Computed values

| Compound | Symmetry | Functional | Mean spacing of neighbouring layers [Å] |
|---|---|---|---|
| MoSeTe | Pm | PBE+D3(BJ) | 6.443 |